Simulation summary

At the r2SCAN meta-GGA level, MnGa4Al in I4/mcm shows a Bader partial charge averaged over Mn sites of -0.50 e, a Bader partial charge averaged over Ga sites of -0.18 e and a Bader partial charge averaged over Al sites of 1.21 e.

According to r2SCAN meta-GGA, orthorhombic BaLaMg4Pt2 in Amm2, no. 38 has a Bader partial charge averaged over Ba sites of 1.02 e, a Bader partial charge averaged over La sites of 1.26 e, a Bader partial charge averaged over Mg sites of 1.05 e and a Bader partial charge averaged over Pt sites of -3.23 e.

At the r2SCAN+rVV10 level, triclinic C8H16F4O2Te in P-1, no. 2 shows a Bader partial charge averaged over C sites of 0.22 e, a Bader partial charge averaged over H sites of 0.04 e, a Bader partial charge averaged over O sites of -1.10 e, a Bader partial charge averaged over Te sites of 2.73 e and a Bader partial charge averaged over F sites of -0.72 e.

According to r2SCAN meta-GGA, monoclinic Sr2MgIr2 in C2/c, no. 15 has a Bader partial charge averaged over Sr sites of 1.29 e, a Bader partial charge averaged over Mg sites of 1.39 e and a Bader partial charge averaged over Ir sites of -1.98 e.

According to r2SCAN meta-GGA, rhombohedral Y16Mg3Rh4Al in R3m, no. 160 has a Bader partial charge averaged over Y sites of 1.03 e, a Bader partial charge averaged over Mg sites of -0.64 e, a Bader partial charge averaged over Rh sites of -2.77 e and a Bader partial charge averaged over Al sites of -3.04 e.

According to r2SCAN meta-GGA, tetragonal WRhPt in I4mm, no. 107 has a Bader partial charge averaged over W sites of 0.94 e, a Bader partial charge averaged over Rh sites of -0.35 e and a Bader partial charge averaged over Pt sites of -0.59 e.

At the r2SCAN+rVV10 level, Sr4As2O in P21/m shows a Bader partial charge averaged over Sr sites of 1.40 e, a Bader partial charge averaged over As sites of -2.06 e and a Bader partial charge averaged over O sites of -1.49 e.

At the r2SCAN+rVV10 level, monoclinic AgBSe2 in C2/m, no. 12 shows a Bader partial charge averaged over Ag sites of 0.36 e, a Bader partial charge averaged over B sites of 0.91 e and a Bader partial charge averaged over Se sites of -0.63 e.

According to r2SCAN meta-GGA, orthorhombic ordered In0.25Ga0.5Al0.25 in Pmmm, no. 47 has a Bader partial charge averaged over In sites of 0.10 e, a Bader partial charge averaged over Ga sites of -0.38 e and a Bader partial charge averaged over Al sites of 0.66 e.

At the r2SCAN meta-GGA level, hexagonal Zr2PtAl3 in P6_3/mmc, no. 194 shows a Bader partial charge averaged over Zr sites of 1.17 e, a Bader partial charge averaged over Pt sites of -3.81 e and a Bader partial charge averaged over Al sites of 0.49 e.

According to r2SCAN meta-GGA, orthorhombic LaFeGa2 in Cmcm, no. 63 has a Bader partial charge averaged over La sites of 1.38 e, a Bader partial charge averaged over Fe sites of -0.26 e and a Bader partial charge averaged over Ga sites of -0.56 e.

According to r2SCAN meta-GGA, triclinic Bi2MgTiO6 in P1, no. 1 has a Bader partial charge averaged over Bi sites of 1.93 e, a Bader partial charge averaged over Mg sites of 1.76 e, a Bader partial charge averaged over Ti sites of 2.27 e and a Bader partial charge averaged over O sites of -1.31 e.